Within r2SCAN+rVV10, triclinic CTeO₅ [P1̄, No. 2] is found to have a volumetric mass density of 4.22 g/cc, a formation energy ΔE_cp relative to the most competing phases of 41 meV atom⁻¹ and an E_coh per atom of 4.63 eV/atom.
tetragonal Y₄CdIn₃ [P4/mmm, No. 123] was studied in r2SCAN meta-GGA, where its volumetric mass density equals 6.40 g/cc, its formation energy ΔE_cp relative to the most competing phases equals 19 meV atom⁻¹ and its N(E_F) equals 0.54 per eV per atom.
Within GGA-PBEsol, monoclinic Ta₅W [C2/m, No. 12] is found to have a volumetric mass density of 17.45 g/cc, a formation energy ΔE_cp relative to the most competing phases of 6 meV atom⁻¹ and a N(E_F) of 1.08 per eV per atom.
hexagonal RbZnP [P6₃/mmc, No. 194] was studied in r2SCAN+rVV10, where its volumetric mass density equals 3.93 g/cc and its E_coh per atom equals 2.57 eV/atom.
Ni2Be2P [I4mm] was studied in r2SCAN meta-GGA, where its volumetric mass density equals 5.73 g/cc, its formation energy ΔE_cp relative to the most competing phases equals 173 meV atom⁻¹, its E_coh per atom equals 4.34 eV/atom and its N(E_F) equals 0.36 per eV per atom.
CdTlF6 [P-1] was studied in r2SCAN+D3(BJ), where its volumetric mass density equals 5.798 g/cc, its nearest-neighbor distance averaged over all atoms equals 2.132 angstrom, its cell length a equals 5.286 angstrom, its lattice parameter b equals 5.286 angstrom, its lattice constant c equals 5.942 angstrom and its mean distance d_avg of the 4 nearest atoms from the Cd site equals 2.136 angstrom.
CTe2 [I-42d] (no spin) was studied in r2SCAN+rVV10, where its volumetric mass density equals 6.02 g/cc, its E_coh per atom equals 3.30 eV/atom and its N(E_F) equals 0.063 per eV per atom.
Within r2SCAN meta-GGA, tetragonal ScNbTcIn [I4̄m2, No. 119] is found to have a volumetric mass density of 7.81 g/cc, an E_coh per atom of 4.65 eV/atom and a N(E_F) of 0.694 per eV per atom.
Within r2SCAN meta-GGA, cubic Ag₇AsSe₂S₄ [P2₁3, No. 198] is found to have a volumetric mass density of 6.14 g/cc, a formation energy ΔE_cp relative to the most competing phases of -5 meV atom⁻¹ and an E_coh per atom of 3.00 eV/atom.
Within r2SCAN meta-GGA, ErFeC [P42/mmc] is found to have a volumetric mass density of 8.45 g/cc, a formation energy ΔE_cp relative to the most competing phases of 25 meV atom⁻¹ and a N(E_F) of 0.17 per eV per atom.
Within r2SCAN+D4, C8H8BNF2 [P21] is found to have a volumetric mass density of 1.48 g/cc and a formation energy ΔE_cp relative to the most competing phases of 435 meV atom⁻¹.
Within GGA-PBEsol, hexagonal Sc₄N₂SbTe [P6̄m2, No. 187] is found to have a volumetric mass density of 5.749 g/cc, a nearest-neighbor distance averaged over all atoms of 2.428 angstrom, a cell length a of 3.358 angstrom, a lattice constant c of 13.52 angstrom and a mean distance d_avg of the 6 nearest atoms from the N site of 2.251 angstrom.